Calculated properties

compound	symmetry	system	functional	remark	result	experiment
FeCo	P-3m1	-	r2SCAN	-	energy above hull (E_hull) 53 meV per atom; crystal binding energy relative to isolated atoms 4.86 eV atom⁻¹; total density of states (TDOS) at E_F 0.42 per eV per atom; unenhanced Sommerfeld coefficient γ 1.98 mJ/(mol K²); crystal density 8.37 g cm⁻³	FeCo (phase not stated): density = 8.3 g/cm³ (Permendur, nominal 50% Co)
Y₂NiB₄O₁₀	P2₁/c, no. 14	-	r2SCAN+U	-	vibrational contribution to the entropy at 50 K 5 J/(mol K); vibrational contribution to the entropy at 100 K 32 J/(mol K); vibrational contribution to the entropy at 200 K 112 J/(mol K); vibrational contribution to the entropy at 298 K 196 J/(mol K); vibrational contribution to the entropy at 600 K 410 J/(mol K); vibrational contribution to the entropy at 1000 K 604 J/(mol K)	-
Rb₃Ag₂PuCl₉	C2/m, no. 12	-	r2SCAN+U	-	energy above hull (E_hull) 29 meV per atom; total density of states (TDOS) at E_F 0.39 per eV per atom; unenhanced Sommerfeld coefficient γ 13.8 mJ/(mol K²); crystal density 3.85 g cm⁻³; D(E_F) with spin-orbit interaction 0.37 per eV per atom	-
Ba₂Au₃Bi	Fmmm, no. 69	-	r2SCAN	-	energy above hull (E_hull) 45 meV per atom; crystal binding energy relative to isolated atoms 3.60 eV atom⁻¹; total density of states (TDOS) at E_F 0.31 per eV per atom; unenhanced Sommerfeld coefficient γ 4.38 mJ/(mol K²); crystal density 9.61 g cm⁻³; formation energy per atom including spin-orbit coupling -0.817 eV atom⁻¹	-
Mg₅Ga	Amm2, no. 38	-	r2SCAN	-	energy above hull (E_hull) 53 meV per atom; crystal binding energy relative to isolated atoms 1.93 eV atom⁻¹; total density of states (TDOS) at E_F 0.37 per eV per atom; unenhanced Sommerfeld coefficient γ 5.22 mJ/(mol K²); crystal density 2.50 g cm⁻³	-
LiCuO₂	C2/m, no. 12	-	r2SCAN+U+rVV10, harmonic	-	vibrational entropy at 298 K (r2SCAN+U) 68.0 J/(mol K); minimum phonon frequency over cell-doubling q-points calculated with r2SCAN+U (negative values indicate imaginary modes) 78 cm^-1; r2SCAN+U top-to-bottom frequency ratio of the first phonon gap (1 if gapless) 1.02; r2SCAN+U wavenumber of the highest optical mode at Γ excluding the non-analytical term 670 cm^-1; largest imaginary phonon frequency (r2SCAN+U, reported as negative, 0 if none) 0 cm^-1; softest zone-centre optic mode frequency (r²SCAN+U, negative when imaginary) 163 cm^-1	-
Co₂Pb₅	R-3m, no. 166	on the lattice of Pt2Pb5	PBEsol+DMFT	-	Sommerfeld coefficient γ 21.490 mJ/(mol K²)	-
Ce2BiSbTe2	P-4m2	-	r2SCAN+rVV10	-	energy above hull (E_hull) 0.0 meV per atom; crystal binding energy relative to isolated atoms 4.53 eV atom⁻¹; total density of states (TDOS) at E_F 0.49 per eV per atom; unenhanced Sommerfeld coefficient γ 6.96 mJ/(mol K²); crystal density 7.77 g cm⁻³; formation energy per atom including spin-orbit coupling -1.348 eV atom⁻¹	-
Fe₃Ni₄Pt₄	Immm, no. 71	-	r2SCAN	-	energy above hull (E_hull) 55 meV per atom; crystal binding energy relative to isolated atoms 5.25 eV atom⁻¹; total density of states (TDOS) at E_F 0.74 per eV per atom; unenhanced Sommerfeld coefficient γ 19.2 mJ/(mol K²); crystal density 13.86 g cm⁻³; formation energy per atom including spin-orbit coupling -0.211 eV atom⁻¹	-
BaCa₂P₂	P-3m1, no. 164	-	a learned potential, harmonic, at constant volume, on a structure that the potential relaxed and DFT didn't	-	MLIP harmonic C_V(298 K) 116.5 J/(mol K)	-
VW₂Mo	P4/mmm, no. 123	-	r2SCAN	-	energy above hull (E_hull) 22 meV per atom; crystal binding energy relative to isolated atoms 6.64 eV atom⁻¹; total density of states (TDOS) at E_F 0.35 per eV per atom; unenhanced Sommerfeld coefficient γ 3.32 mJ/(mol K²); crystal density 14.13 g cm⁻³; formation energy per atom including spin-orbit coupling -0.070 eV atom⁻¹	-
Ba₂AuN	R-3m, no. 166	-	r2SCAN+rVV10	-	heat capacity C_v at 50 K 53.6 J/(mol K); heat capacity C_v at 100 K 77.2 J/(mol K); heat capacity C_v at 200 K 92.0 J/(mol K); heat capacity C_v at 298 K 96.0 J/(mol K); heat capacity C_v at 600 K 98.8 J/(mol K); heat capacity C_v at 1000 K 99.6 J/(mol K)	-
RhCu2Ga	P4/mmm	-	PBEsol+DMFT	-	Sommerfeld coefficient γ 2.104 mJ/(mol K²)	-
(10-10)-oriented Zr₃Ir₂RhGa₃ surface	P-62m, no. 189	6.2 Å film	PBEsol+DMFT	-	Sommerfeld coefficient γ 24.390 mJ/(mol K²)	-
Zr10GaSb6	P-31m	-	r2SCAN	-	energy above hull (E_hull) 1 meV per atom; crystal binding energy relative to isolated atoms 5.25 eV atom⁻¹; total density of states (TDOS) at E_F 0.49 per eV per atom; unenhanced Sommerfeld coefficient γ 19.7 mJ/(mol K²); crystal density 7.67 g cm⁻³; formation energy per atom including spin-orbit coupling -0.834 eV atom⁻¹	-
Nb₆PtGe	Pm-3, no. 200	-	r2SCAN	-	energy above hull (E_hull) 63 meV per atom; crystal binding energy relative to isolated atoms 6.39 eV atom⁻¹; total density of states (TDOS) at E_F 1.21 per eV per atom; unenhanced Sommerfeld coefficient γ 22.80 mJ/(mol K²); crystal density 9.97 g cm⁻³; formation energy per atom including spin-orbit coupling -0.379 eV atom⁻¹	-
Pt4In7Sn	P-43m	-	PBEsol	-	mean coefficient of linear thermal expansion at T = 300 K 11.96 ppm/K; Grüneisen constant γ at 300 K 2.024; Cp (300 K) 301.3 J/(mol K); entropy at 298.15 K 514.6 J/(mol K)	-
amorphous Ta74Bi14Ti12 oxide	-	-	r2SCAN+rVV10	a learned potential made the glass	S_vib(300 K) 2.50 k_B per atom; E_ZPE 69.8 meV per atom	-
Y2Pt4CuAs3	P-4m2	-	r2SCAN	-	energy above hull (E_hull) 150 meV per atom; crystal binding energy relative to isolated atoms 5.18 eV atom⁻¹; total density of states (TDOS) at E_F 0.48 per eV per atom; unenhanced Sommerfeld coefficient γ 11.3 mJ/(mol K²); crystal density 11.3 g cm⁻³; formation energy per atom including spin-orbit coupling -0.813 eV atom⁻¹	-
Y₃RhPt₂Zn₂Sn	Amm2, no. 38	-	r2SCAN	-	energy above hull (E_hull) 31 meV per atom; crystal binding energy relative to isolated atoms 4.91 eV atom⁻¹; total density of states (TDOS) at E_F 0.62 per eV per atom; unenhanced Sommerfeld coefficient γ 13.23 mJ/(mol K²); crystal density 9.28 g cm⁻³; formation energy per atom including spin-orbit coupling -0.967 eV atom⁻¹	-
Sc₆Zn₂CO	Fm-3m, no. 225	-	r2SCAN	-	energy above hull (E_hull) 0.0 meV per atom; crystal binding energy relative to isolated atoms 4.82 eV atom⁻¹; total density of states (TDOS) at E_F 0.24 per eV per atom; unenhanced Sommerfeld coefficient γ 5.6 mJ/(mol K²); crystal density 4.12 g cm⁻³	-
Nb₂W	I4/mmm, no. 139	-	r2SCAN	-	energy above hull (E_hull) 14 meV per atom; crystal binding energy relative to isolated atoms 6.97 eV atom⁻¹; total density of states (TDOS) at E_F 0.99 per eV per atom; unenhanced Sommerfeld coefficient γ 6.99 mJ/(mol K²); crystal density 11.89 g cm⁻³; formation energy per atom including spin-orbit coupling -0.014 eV atom⁻¹	-
AgHg2BSe4	I-4	-	r2SCAN+rVV10	-	heat capacity C_v at 50 K 85.6 J/(mol K); heat capacity C_v at 100 K 135.2 J/(mol K); heat capacity C_v at 200 K 170.4 J/(mol K); heat capacity C_v at 298 K 184.0 J/(mol K); heat capacity C_v at 600 K 195.2 J/(mol K); heat capacity C_v at 1000 K 197.6 J/(mol K)	-
gadolinium thiophosphate (GdPS₄)	I4₁/acd, no. 142	-	r2SCAN	-	heat capacity C_v at 50 K 36.6 J/(mol K); heat capacity C_v at 100 K 75.0 J/(mol K); heat capacity C_v at 200 K 112.8 J/(mol K); heat capacity C_v at 298 K 129.0 J/(mol K); heat capacity C_v at 600 K 143.4 J/(mol K); heat capacity C_v at 1000 K 147.6 J/(mol K)	-